Calculations on the Cr-Rh-Sn compound CrRh₂Sn (space group I4/mmm) (under uniaxial strain of -2% in the [110] direction) with SevenNet-l3i5 (machine-learned potential) yield a maximum phonon frequency at Γ (simulation cell) of 235.3 cm^-1, a strain energy of 2.807 meV/atom and a σ (uniaxial, tension positive) of -3.112 GPa. With DFT-PBEsol, we obtain for the sodium gold carbide NaAuC₂ (space group P-6m2) a maximum phonon frequency at Γ (simulation cell) of 1985 cm^-1. With MACE-MPA-0 (machine-learned potential), we obtain for Ba4ZnCd3Sn4 (space group Imm2) a maximum phonon frequency at Γ (simulation cell) of 147.0 cm^-1. With vdW-DF-cx, we obtain for Hg₄MgZnSe₄Te₂ (space group C222) a maximum phonon frequency at Γ (simulation cell) of 272.2 cm^-1. Calculations on Sr₂Ga₂Al₂TeS₇ (space group Cm) with DFT-r2SCAN yield a maximum phonon frequency at Γ (simulation cell) of 465.1 cm^-1 and an enthalpy of mixing ΔH_mix from the P4/nbm end members SrGaAlTe₄ and SrGaAlS₄ of 22.19 meV/atom. Calculations on the La-Ni-Pt-Sn compound La₄Ni₃PtSn₂ (space group Cm) with MACE-MPA-0 (machine-learned potential) yield a maximum phonon frequency at Γ (simulation cell) of 142.9 cm^-1 and an enthalpy of mixing ΔH_mix from the Cmmm end members La₂Ni₂Sn and La₂Pt₂Sn of -7.529 meV/atom. Calculations on the zirconium titanium palladium silicide ZrTiPd₂Si₂ (space group P-4m2) with DFT-r2SCAN yield a maximum phonon frequency at Γ (simulation cell) of 334.7 cm^-1.